Calculations on Cu3VSeS3 (space group R3m) with r²SCAN+rVV10 yield a conventional cell volume (hexagonal axes) of 468.5 Å³ and a number of atoms in the cell of 24. Calculations on Zn5CdS2SeTe3 (space group Cm) with r2SCAN meta-GGA yield a conventional cell volume (24 atoms) of 609.0 Å³. Calculations on orthorhombic Ga₃AlN₄ (space group Pmn2₁, #31) with r2SCAN meta-GGA yield a cell volume V of 178.1 Å³, a number of formula units Z of 2 and a volume per atom of 11.13 Å³. With EAM (force field), we obtain for rhombohedral Pd₂Pt₃ (space group R3̄m, #166) a cell volume V (hexagonal axes, 15 atoms) of 222.1 Å³ and a volume per atom of 14.81 Å³. Calculations on tetragonal beryllium selenide (BeSe) (space group P4₂/mnm, #136) with HSEsol yield a cell volume V (Z = 4) of 140.4 Å³ and a volume per atom of 17.55 Å³. With rigid-ion Morse (force field), we obtain for hexagonal gadolinium(III) oxide a unit cell volume (Z = 1) of 74.34 Å³. With GGA-PBEsol, we obtain for orthorhombic Mg₄SeTe₃ (space group Cmmm, #65) a conventional cell volume of 390.1 Å³, a number of formula units Z of 2 and a volume per atom of 24.38 Å³. Calculations on rhombohedral MgTiN₂ (space group R3̄m, #166) with GGA-PBEsol yield a volume of the unit cell (hexagonal axes, 12 atoms) of 116.1 Å³. Calculations on rhombohedral Nb₇Ni (space group R3̄m, #166) with r2SCAN meta-GGA yield a unit cell volume (hexagonal axes, Z = 6) of 821.5 Å³ and a volume per atom of 17.11 Å³. Calculations on ZnO (space group F-43m) with r2SCAN meta-GGA yield a volume of the conventional unit cell of 95.00 Å³ and a number of atoms in the cell of 8. Calculations on monoclinic GaAl₃Sb₄ (space group Pm, #6) with PET-MAD-S 1.6 (machine-learned potential) yield a cell volume of 235.1 Å³ and a number of formula units Z of 1. Calculations on tetragonal Sc₂Rh₄TlAl (space group P4/mmm, #123) with vdW-DF3-opt1 yield a volume of the unit cell (8 atoms) of 125.2 Å³.